First-principles data

| Formula | Symmetry | Method | Colour CIELAB (L*) | Colour CIELAB (a*) | Colour CIELAB (b*) | Colour CIELAB (C*) |
|---|---|---|---|---|---|---|
| SrAg2Zn10 | Fmmm | r2SCAN meta-GGA | 89 | 1 | 2 | 2 |
| Ti₂PdPt₅ | Pbam | r2SCAN meta-GGA | 83 | 1 | -3 | 3 |
| LaNiZn11 | C2/m | r2SCAN meta-GGA | 85 | -1 | -1 | 1 |
| Zr2As | P-62m | r2SCAN meta-GGA | 82 | -3 | 18 | 18 |
| CaZn2Ga4 | C2/m | r2SCAN meta-GGA | 86 | 1 | -3 | 3 |
| Sc₄GeSiC | Cmcm | r2SCAN meta-GGA | 75 | -2 | 6 | 6 |
| Ti₆CoNi₂ | Amm2 | r2SCAN meta-GGA | 77 | 1 | -2 | 3 |
| Zr8Co2Rh | C2/m | r2SCAN meta-GGA | 79 | 1 | 0.00 | 1 |
| CaSnSb | Cmcm | r2SCAN+rVV10 | 85 | 1 | 1 | 1 |
| ScNi₂In | P6₃/mmc | r2SCAN meta-GGA | 71 | 10 | -3 | 10 |
| Ti₄WIr₅ | P4/mmm | r2SCAN meta-GGA | 80 | -2 | -1 | 2 |
| LaRh2Ga2 | I4/mmm | r2SCAN meta-GGA | 78 | -1 | 5 | 5 |
| Ta5NbPt2 | P-4m2 | r2SCAN meta-GGA | 83 | 0.00 | -3 | 3 |
| ScHf₂Ru₄Al | R3̄m | r2SCAN meta-GGA | 72 | -4 | -2 | 4 |
| TiV₂Co₉ | P4/mmm | r2SCAN meta-GGA | 85 | 0.00 | 2 | 2 |
| TiNbAs | Pnma | r2SCAN meta-GGA | 79 | 0.00 | 4 | 4 |
| SC16 GaAs | Pa3̄ | r2SCAN meta-GGA | 74 | 0.00 | -3 | 3 |
| Cu₂CoGa | P4/mmm | r2SCAN meta-GGA | 79 | -2 | 0.00 | 2 |
| NdAu₂Ge₂ | I4/mmm | r2SCAN meta-GGA | 76 | 0.00 | -1 | 1 |
| YFe₂B₂C | I4/mmm | r2SCAN meta-GGA | 78 | 0.00 | 3 | 3 |
| La₂Ir₃PtSb₄ | P4̄m2 | r2SCAN meta-GGA | 69 | -1 | 0.00 | 1 |
| Mg₂Pd₃Au₂ | C2/m | r2SCAN meta-GGA | 79 | 1 | 2 | 2 |
| KNpB₁₂ | Fm3̄m | r2SCAN meta-GGA | 63 | -5 | -2 | 6 |
| Zr2Ag | C2/m | r2SCAN meta-GGA | 81 | 0.00 | 1 | 1 |